When NbPdAs2 (space group Pnma) is calculated with r²SCAN, the hull distance is 0.0 meV/atom, the E_coh per atom is 4.65 eV/atom, the density of states at the Fermi level is 0.28 per eV per atom, the unenhanced Sommerfeld coefficient γ is 2.64 mJ/(mol K²) and the crystal density is 8.65 g/cm^3.
When Al1 Cr2 O8 Sr1 (space group Cm) is calculated with r2SCAN+U, the hull distance is 98 meV/atom, the density of states at the Fermi level is 0.42 per eV per atom, the unenhanced Sommerfeld coefficient γ is 11.9 mJ/(mol K²) and the crystal density is 3.52 g/cm^3.
When Bi4 Te1 Y5 (space group Immm) is calculated with r2SCAN+rVV10, the hull distance is 4 meV/atom, the E_coh per atom is 4.69 eV/atom, the density of states at the Fermi level is 0.23 per eV per atom, the unenhanced Sommerfeld coefficient γ is 5.5 mJ/(mol K²), the crystal density is 7.61 g/cm^3 and the formation enthalpy with spin-orbit coupling is -1.226 eV/atom.
When Au1 Ga4 Pd3 Y2 (space group P-4m2) is calculated with r²SCAN, the hull distance is 49 meV/atom, the E_coh per atom is 4.32 eV/atom, the density of states at the Fermi level is 0.54 per eV per atom, the unenhanced Sommerfeld coefficient γ is 12.8 mJ/(mol K²), the crystal density is 8.67 g/cm^3 and the formation enthalpy with spin-orbit coupling is -0.794 eV/atom.
When Al1 Pt1 Ta2 (space group P4mm) is calculated with r²SCAN, the hull distance is 112 meV/atom, the E_coh per atom is 6.82 eV/atom, the density of states at the Fermi level is 0.42 per eV per atom, the unenhanced Sommerfeld coefficient γ is 4.00 mJ/(mol K²), the crystal density is 14.91 g/cm^3 and the formation enthalpy with spin-orbit coupling is -0.518 eV/atom.
When Ag3 In2 La1 (space group C2/m) is calculated with r²SCAN, the hull distance is 12 meV/atom, the E_coh per atom is 3.22 eV/atom, the density of states at the Fermi level is 0.34 per eV per atom, the unenhanced Sommerfeld coefficient γ is 4.86 mJ/(mol K²) and the crystal density is 8.48 g/cm^3.
We ran r²SCAN on Bi1 Rh4 Sb3 Sr2 (space group P-4m2) and found that its hull distance is 28 meV/atom, its E_coh per atom is 4.23 eV/atom, its density of states at the Fermi level is 0.58 per eV per atom, its unenhanced Sommerfeld coefficient γ is 13.6 mJ/(mol K²), its crystal density is 8.53 g/cm^3 and its formation enthalpy with spin-orbit coupling is -0.686 eV/atom.
When La3 Sc1 Si2 (space group Immm) is calculated with r²SCAN, the hull distance is 73 meV/atom, the E_coh per atom is 4.77 eV/atom, the density of states at the Fermi level is 0.74 per eV per atom, the unenhanced Sommerfeld coefficient γ is 10.38 mJ/(mol K²) and the crystal density is 5.13 g/cm^3.